DFT results

| Formula | Space group | Functional | Result |
|---|---|---|---|
| GeTaO4 | Cc | DFT-r2SCAN | unit cell volume (Z = 8) 562.6 Å³ |
| MgGeP2 (magnesium germanium phosphide) | Pna21 | DFT-PBE | unit cell volume (Z = 4) 362.5 Å³ |
| CaMgSbI | R-3m | HSE06+D3 | unit cell volume (hexagonal axes, Z = 6) 805.6 Å³ |
| MoTe2 (molybdenum ditelluride) | P21/m | r2SCAN+D3(BJ) | unit cell volume (Z = 4) 308.7 Å³ |
| RbK2Bi | P-6m2 | r2SCAN+D4 | unit cell volume (8 atoms) 374.8 Å³ |
| RuAl (ruthenium aluminide) | P2/m | SG4 | unit cell volume 26.35 Å³; number of atoms in the cell 2 |
| CuS | Fm-3m | rSCAN | unit cell volume 115.1 Å³; number of formula units Z 4 |
| ScAl3O6 | Cm | DFT-r2SCAN | unit cell volume (20 atoms) 205.6 Å³ |
| Ga4AlIn3As8 | R3m | DFT-PBE | unit cell volume (hexagonal axes) 1247 Å³; number of formula units Z 3 |
| Sr3RhSi | P4/nmm | DFT-PBEsol | unit cell volume (10 atoms) 343.5 Å³ |
| Nb3Mo | P4/mmm | SOGGA | unit cell volume (4 atoms) 66.81 Å³ |
| Sc3GaO | Pm-3m | DFT (LDA) | unit cell volume (5 atoms) 76.95 Å³ |
| BiSc(PO4)2 | P-3m1 | DFT-r2SCAN | unit cell volume (Z = 1) 156.2 Å³ |
| RbY2TlS4 | P-6m2 | DFT-HSE06 | unit cell volume (8 atoms) 214.2 Å³ |
| MgCo2P2 | Fmmm | DFT (LDA) | unit cell volume (Z = 4) 244.6 Å³; volume per atom 12.23 Å³ |
| Ba2PBr | Fd-3m | r2SCAN+rVV10 | unit cell volume (64 atoms) 2351 Å³ |